## InSiS3 in P-31m, sheet, 1 layer
PET-MAD-S 1.6+D3(BJ) (machine-learned potential) results
cleavage energy: 0.3 J/m2

## AmI2 in P2_1/c, no. 14
HSE06 results
computed bandgap: 2.1 eV

## CaMgSn2P4 in I-4, no. 82
HSE06 results
enthalpy of formation: -0.4 eV per atom

## Ca2Ga3Ge in Pmm2, no. 25
r2SCAN results
reflectance at 450 nm: 47 %
reflectance at 550 nm: 50 %
reflectance at 633 nm: 42 %
reflectance at 650 nm: 41 %

## InP3O9 in Cc, no. 9
r2SCAN results
stiffness matrix element C46: 3.2 GPa

## Nb2Co2AlSb in I-42d, no. 122
r2SCAN results
per-axis rms displacement of Nb atoms from equilibrium at 298 K: 0.058 angstrom
per-axis rms displacement of Co atoms from equilibrium at 298 K: 0.059 angstrom
per-axis rms displacement of Al atoms from equilibrium at 298 K: 0.068 angstrom
per-axis rms displacement of Sb atoms from equilibrium at 298 K: 0.059 angstrom

## MgYSc4Se8 in R3m, no. 160, neutral V_{Sc} (4-fold site), 28-atom cell
r2SCAN results
mean radial displacement of the defect's first coordination shell (positive outward): 0.037 angstrom
maximum atomic displacement in the host lattice: 0.111 angstrom

## C2H4K2N2O5 in P21/c, H vacancy, site 4e at 0.41 0.15 1.01
r2SCAN+rVV10 with HSE06 band edges results
(0/-) charge transition level above the VBM: 2.35 eV
(0/-) charge transition level below the CBM: 2.15 eV